1. Cu2ZnZrSe4 [I-42m]: PBE (remark: doubtful) hole mass (harmonic mean over directions) 1.952 m_e
2. LuInGa2O6 [Cm]: PBE (remark: doubtful) hole mass (harmonic mean over directions) 2.349 m_e
3. rutile HfO2 [P42/mnm]: mBJ hole mass (harmonic mean over directions) 2.286 m_e
4. c-boron phosphide, P = 4 GPa: GFN1-xTB (tight binding) hole mass (harmonic mean over directions) 0.240 m_e
5. cubic barium fluoride: LAK (remark: doubtful) hole mass (harmonic mean over directions) 3.738 m_e
6. NaBrF [I4/mmm]: optB88-vdW hole mass (harmonic mean over directions) 1.043 m_e
7. wurtzite MgO [P63mc]: PBEsol+D3(BJ) hole mass (harmonic mean over directions) 0.990 m_e
8. rutile SnO2 [P42/mnm], -1.6% biaxial strain in the (001) plane: LDA hole mass (harmonic mean over directions) 1.412 m_e, energy relative to the unstrained cell 6.141 meV/atom, mean in-plane stress, positive in tension -5.360 GPa